## CrPtGa [Cm, #8]
r2SCAN results
D(EF) with spin-orbit interaction: 0.32 per eV per atom

## Pd3Pt2Sn2 [C2/m]
r2SCAN results
D(EF) with spin-orbit interaction: 0.37 per eV per atom

## HfNb2 [I4/mmm]
r2SCAN results
D(EF) with spin-orbit interaction: 1.32 per eV per atom
cohesive energy with SOC: 6.21 eV atom⁻¹

## Sc2HfPd [P4/mmm, #123]
r2SCAN results
D(EF) with spin-orbit interaction: 0.85 per eV per atom

## VAu2 [Immm, #71]
r2SCAN results
D(EF) with spin-orbit interaction: 0.44 per eV per atom

## Ca3Ag2Sn [P4/mmm, #123]
r2SCAN results
D(EF) with spin-orbit interaction: 0.52 per eV per atom

## Ba2PdPtZn6 [Fm-3m, #225]
r2SCAN results
D(EF) with spin-orbit interaction: 0.39 per eV per atom

## Fe2WAl [P4/mmm, #123]
r2SCAN results
D(EF) with spin-orbit interaction: 0.45 per eV per atom
cohesive energy with SOC: 5.13 eV atom⁻¹

## Ca4AuSn3 [P4/mmm]
r2SCAN results
D(EF) with spin-orbit interaction: 0.38 per eV per atom

## La2Pd3PtP4 [P-4m2, #115]
r2SCAN results
D(EF) with spin-orbit interaction: 0.30 per eV per atom

## Ni4Cu3Sn [Pmma, #51]
r2SCAN results
D(EF) with spin-orbit interaction: 0.50 per eV per atom

## Ni3Rh2Pt3 [Immm, #71]
r2SCAN results
D(EF) with spin-orbit interaction: 0.91 per eV per atom
cohesive energy with SOC: 5.03 eV atom⁻¹